First-principles data

SnB2S4 (space group Cccm), valence-band holes by HSE06 with spin–orbit coupling -> thermopower at 900 K for a doping level of 1e+18 cm⁻³ 682 uV/K, thermopower at 900 K for a doping level of 1e+19 cm⁻³ 484 uV/K, thermopower at 900 K for a doping level of 1e+20 cm⁻³ 287 uV/K, thermopower at 900 K for a doping level of 1e+21 cm⁻³ 105 uV/K
Sc3MgIr2 (space group P4/mmm) by r2SCAN -> resistivity–mean free path product along the worst axis 23.9 ×10⁻¹⁶ Ω m²